Computed values

1. monoclinic Na3NpPu2Te6 in C2/m, No. 12: r²SCAN+rVV10 energy above the ground-state hull 0.0 meV per atom, cohesive energy 3.92 eV per atom, crystal density 6.64 g/cm^3
2. HfGe on InAlAs2(001): r2SCAN meta-GGA interfacial energy per unit area (γ_int) 0.59 J/m²
3. orthorhombic Ni3RhSi2 in Pmc21, No. 26: r2SCAN meta-GGA DOS at EF 0.29 per eV per atom
4. monoclinic CaMg2Ga4 in C2/c, No. 15: r2SCAN meta-GGA Ga 4s orbital occupancy per atom 1.2, band center ε_4s − EF of occupied Ga states -6.34 eV, Ga 4p orbital occupancy per atom 2.7, band center ε_4p − EF of occupied Ga states -2.67 eV
5. Y6Ge3S14 in P3, electrons: r²SCAN with spin–orbit coupling thermopower at room temperature for a doping level of 1e+18 cm⁻³ -572 μV K⁻¹, thermopower at room temperature for a doping level of 1e+19 cm⁻³ -376 μV K⁻¹, thermopower at room temperature for a doping level of 1e+20 cm⁻³ -190 μV K⁻¹, thermopower at room temperature for a doping level of 1e+21 cm⁻³ -47 μV K⁻¹
6. tetragonal CaMgSn in P4/nmm, No. 129: r2SCAN meta-GGA mean Ca on-site force constant 48 N/m, mean Mg on-site force constant 68 N/m, mean Sn on-site force constant 80 N/m
7. monoclinic KCuInCl6 in C2, No. 5: r²SCAN+rVV10 electron effective mass 9.50 m_0
8. Pbca HfO2(010) on P-3m1 Ge2Sb2Te5(0001): r²SCAN+rVV10 with HSE06 band edges valence band discontinuity ΔEv (positive if higher in HfO2) -3.45 eV, conduction band discontinuity ΔEc (positive if higher in HfO2) 2.23 eV
9. monoclinic PbC10N2H8Br2 in C2/m, No. 12, electrons as charge carriers: r²SCAN with spin–orbit coupling thermopower at 900 K for a doping level of 1e+18 cm⁻³ -716 μV K⁻¹, thermopower at 900 K for a doping level of 1e+19 cm⁻³ -517 μV K⁻¹, thermopower at 900 K for a doping level of 1e+20 cm⁻³ -318 μV K⁻¹, thermopower at 900 K for a doping level of 1e+21 cm⁻³ -113 μV K⁻¹
10. A15 Zr3Au in Pm-3n, (111) surface: r²SCAN+rVV10 surface formation energy 2.10 J/m²
11. monoclinic ordered Ga2.5Al1.5N3P in Cm, No. 8, substitutional Mg on the Al site (Mg_Al) (site 3 of 3), 1/6 substitution: HSE06 hybrid DFT energy of substitution 1.31 eV
12. orthorhombic ordered Mg0.8Cd0.2S0.2Se0.8 in Imm2, No. 44: r2SCAN meta-GGA a-axis length 4.194 Å, lattice constant b 20.91 Å, c lattice constant 5.918 Å, crystal density 3.567 g/cm^3, mean distance to the closest neighbouring atom 2.531 Å
13. monoclinic MgPSeS2 in C2/m, No. 12: r²SCAN+rVV10 P 3p orbital occupancy per atom 3.0, Se 4p orbital occupancy per atom 4.7, band center ε_4p − E_VBM of occupied Se states -1.89 eV, S 3p orbital occupancy per atom 4.8, band center ε_3p − E_VBM of occupied S states -2.47 eV
14. triclinic TaSb3O8 in P1, No. 1: HSE06 hybrid DFT calculated band gap Eg 3.27 eV
15. orthorhombic Ag3AuF8(001) in C222, No. 21, outermost layer a half-occupied layer of AgF2, subsurface Ag: r2SCAN meta-GGA electron work function 6.93 eV
16. ReFe6B3 in P63mc: r2SCAN meta-GGA mean atomic volume 10.0 Å³ per atom